With GGA-PBE, we obtain for Fe$_{6}$SnAs in #187 a cell volume (8 atoms) of 106.1 Å³ and a volume per atom of 13.27 Å³.
With r²SCAN, we obtain for MnCoRhP in #129 a volume of the conventional unit cell of 97.44 Å³ and a number of formula units Z of 2.
With r²SCAN, we obtain for SiO$_{2}$ (silicon(IV) oxide) in #167 a unit cell volume (hexagonal axes) of 1509 Å³ and a number of formula units Z of 48.
Calculations on Mg$_{7}$Au$_{2}$In in #123 with r2SCAN+rVV10 yield a unit cell volume (Z = 1) of 204.8 Å³.
Calculations on Li$_{3}$MgHf$_{8}$Zr$_{4}$N$_{16}$ in #139 with GGA-PBEsol yield a unit cell volume of 708.5 Å³, a number of formula units Z of 2 and a volume per atom of 11.07 Å³.
With GGA-PBEsol, we obtain for Ge$_{4}$Sn in #119 a cell volume V of 502.4 Å³ and a number of formula units Z of 4.
Calculations on ilmenite-type magnesium metagermanate in #148 with MACE-MPA-0 (machine-learned potential) yield a conventional cell volume (hexagonal axes) of 302.5 Å³, a number of formula units Z of 6 and a volume per atom of 10.08 Å³.
With r²SCAN, we obtain for CuBi$_{3}$O$_{6}$ in #10 a cell volume (10 atoms) of 146.0 Å³.